{"formula": "Ba6Zn5Ga", "sg": "Cmmm", "xc": "r2SCAN", "distance to the convex hull [meV atom⁻¹]": 43, "cohesive energy [eV per atom]": 2.07, "total DOS at the Fermi energy [per eV per atom]": 0.65, "γ_bare [mJ/(mol K²)]": 18.2, "mass density [g cm⁻³]": 4.98}
{"formula": "W2Ru5AlB2", "sg": "P4/mbm", "xc": "r2SCAN", "distance to the convex hull [meV atom⁻¹]": 0.0, "cohesive energy [eV per atom]": 6.74, "total DOS at the Fermi energy [per eV per atom]": 0.21, "γ_bare [mJ/(mol K²)]": 4.9, "mass density [g cm⁻³]": 12.41, "SOC-corrected formation energy [eV per atom]": -0.392}
{"formula": "silicon lanthanum oxynitride glass (Si0.75La0.25O0.463N0.941)", "xc": "r²SCAN+rVV10", "remark": "a learned potential made the glass", "S_vib(300 K) [k_B per atom]": 1.76, "zero-point energy (ZPE) [meV atom⁻¹]": 95.9}
{"formula": "YScPt4In2", "sg": "P-6m2", "xc": "r2SCAN", "distance to the convex hull [meV atom⁻¹]": 22, "cohesive energy [eV per atom]": 5.49, "total DOS at the Fermi energy [per eV per atom]": 0.56, "γ_bare [mJ/(mol K²)]": 10.48, "mass density [g cm⁻³]": 12.22, "SOC-corrected formation energy [eV per atom]": -0.999}
{"formula": "CaCoSi4O10", "sg": "Ccce", "xc": "r²SCAN+U", "C_V at 50 K [J/(mol K)]": 42, "C_V at 100 K [J/(mol K)]": 104, "C_V at 200 K [J/(mol K)]": 200, "C_V at 298 K [J/(mol K)]": 259, "C_V at 600 K [J/(mol K)]": 344, "C_V at 1000 K [J/(mol K)]": 376}
{"formula": "Mg3RhAg2", "case": "(101) film, about 9 Å thick (on the ordered crystal's own axes)", "xc": "PBEsol+DMFT", "γ_el [mJ/(mol K²)]": 5.820}
{"formula": "Ac3ZnFe2O9", "sg": "P-3m1", "xc": "r²SCAN+U", "distance to the convex hull [meV atom⁻¹]": 12, "total DOS at the Fermi energy [per eV per atom]": 0.11, "γ_bare [mJ/(mol K²)]": 3.8, "mass density [g cm⁻³]": 8.87, "SOC-corrected formation energy [eV per atom]": -2.747}
{"formula": "Er3Ni7B2", "sg": "P63/mmc", "xc": "r2SCAN", "distance to the convex hull [meV atom⁻¹]": 0.0, "total DOS at the Fermi energy [per eV per atom]": 0.46, "γ_bare [mJ/(mol K²)]": 13.1, "mass density [g cm⁻³]": 10.13}
{"formula": "Pd2Pt5Sn", "sg": "Pbam", "xc": "r2SCAN", "distance to the convex hull [meV atom⁻¹]": 15, "cohesive energy [eV per atom]": 5.21, "total DOS at the Fermi energy [per eV per atom]": 0.78, "γ_bare [mJ/(mol K²)]": 14.64, "mass density [g cm⁻³]": 17.33, "SOC-corrected formation energy [eV per atom]": -0.212}
{"formula": "La2Ni3Cu", "sg": "Fmmm", "xc": "r2SCAN", "distance to the convex hull [meV atom⁻¹]": 21, "cohesive energy [eV per atom]": 4.52, "total DOS at the Fermi energy [per eV per atom]": 0.51, "γ_bare [mJ/(mol K²)]": 7.20, "mass density [g cm⁻³]": 7.35}
{"formula": "RuRhCrFeP4", "sg": "Pm", "xc": "PBEsol+DMFT", "γ_el [mJ/(mol K²)]": 32.112}
{"formula": "Ba3SrPt8", "sg": "R3m", "xc": "r2SCAN", "distance to the convex hull [meV atom⁻¹]": 6, "cohesive energy [eV per atom]": 5.32, "total DOS at the Fermi energy [per eV per atom]": 0.53, "γ_bare [mJ/(mol K²)]": 15.1, "mass density [g cm⁻³]": 13.63, "SOC-corrected formation energy [eV per atom]": -0.832}
{"formula": "Y6AuTe3S2", "sg": "C2/m", "xc": "r²SCAN+rVV10", "distance to the convex hull [meV atom⁻¹]": 30, "cohesive energy [eV per atom]": 5.34, "total DOS at the Fermi energy [per eV per atom]": 0.39, "γ_bare [mJ/(mol K²)]": 11.0, "mass density [g cm⁻³]": 6.31, "SOC-corrected formation energy [eV per atom]": -1.725}
{"formula": "NaHf2Ta4Bi2", "sg": "I4/mmm", "xc": "r²SCAN, harmonic, at constant volume", "C_v (r2SCAN, harmonic, T = 298 K) [J/(mol K)]": 219.6}
{"formula": "Ta0.43Zr0.35La0.22Ox glass", "xc": "r²SCAN+rVV10", "remark": "a learned potential made the glass", "S_vib(300 K) [k_B per atom]": 2.51, "zero-point energy (ZPE) [meV atom⁻¹]": 66.9}
{"formula": "TiTaWAl", "sg": "P4mm", "xc": "PBEsol+DMFT", "γ_el [mJ/(mol K²)]": 6.384}
{"formula": "Ti2AlC MAX phase", "sg": "P63/mmc", "xc": "r2SCAN", "distance to the convex hull [meV atom⁻¹]": 0.0, "cohesive energy [eV per atom]": 5.94, "total DOS at the Fermi energy [per eV per atom]": 0.31, "γ_bare [mJ/(mol K²)]": 2.92, "mass density [g cm⁻³]": 4.04, "experiment": "Sommerfeld coefficient 4.6 mJ/(mol K²) (MAX phase, low-temperature heat capacity), density 4.1 g/cm³ (211 MAX phase)"}
{"formula": "FeAs3O9", "sg": "Cc", "xc": "r²SCAN+U", "C_V at 50 K [J/(mol K)]": 39, "C_V at 100 K [J/(mol K)]": 101, "C_V at 200 K [J/(mol K)]": 186, "C_V at 298 K [J/(mol K)]": 231, "C_V at 600 K [J/(mol K)]": 291, "C_V at 1000 K [J/(mol K)]": 311}
{"formula": "SrCaMgAsP", "sg": "Cmc21", "xc": "PBEsol", "lowest zone-center optical phonon frequency (negative if imaginary) [cm⁻¹]": 78.81, "directionally averaged linear coefficient of thermal expansion (CTE) at 300 K [ppm/K]": 14.20, "thermodynamic Grüneisen parameter γ_th at 300 K": 1.236, "Cp (300 K) [J/(mol K)]": 118.20, "entropy (298.15 K) [J/(mol K)]": 162.90}
{"formula": "NiCr5S8", "sg": "P2/m", "xc": "r2SCAN", "vibrational contribution to the entropy at 50 K [J/(mol K)]": 15, "vibrational contribution to the entropy at 100 K [J/(mol K)]": 78, "vibrational contribution to the entropy at 200 K [J/(mol K)]": 228, "vibrational contribution to the entropy at 298 K [J/(mol K)]": 344, "vibrational contribution to the entropy at 600 K [J/(mol K)]": 574, "vibrational contribution to the entropy at 1000 K [J/(mol K)]": 749}
{"formula": "YMg2ZnSn2", "sg": "Pmc21", "xc": "r2SCAN", "distance to the convex hull [meV atom⁻¹]": 118, "cohesive energy [eV per atom]": 2.94, "total DOS at the Fermi energy [per eV per atom]": 0.37, "γ_bare [mJ/(mol K²)]": 5.22, "mass density [g cm⁻³]": 5.21, "SOC-corrected formation energy [eV per atom]": -0.356}
{"formula": "Ti2Ta4In3C3", "sg": "C2/c", "xc": "r2SCAN", "distance to the convex hull [meV atom⁻¹]": 10, "cohesive energy [eV per atom]": 6.54, "total DOS at the Fermi energy [per eV per atom]": 0.30, "γ_bare [mJ/(mol K²)]": 8.5, "mass density [g cm⁻³]": 10.86, "SOC-corrected formation energy [eV per atom]": -0.613}
{"formula": "LaPtIn3", "sg": "I4mm", "xc": "r2SCAN", "distance to the convex hull [meV atom⁻¹]": 34, "cohesive energy [eV per atom]": 4.11, "total DOS at the Fermi energy [per eV per atom]": 0.47, "γ_bare [mJ/(mol K²)]": 5.50, "mass density [g cm⁻³]": 9.06, "SOC-corrected formation energy [eV per atom]": -0.738}
{"formula": "FeSiB", "sg": "C2/m", "xc": "r2SCAN", "distance to the convex hull [meV atom⁻¹]": 58, "cohesive energy [eV per atom]": 5.35, "total DOS at the Fermi energy [per eV per atom]": 0.09, "γ_bare [mJ/(mol K²)]": 0.66, "mass density [g cm⁻³]": 5.25}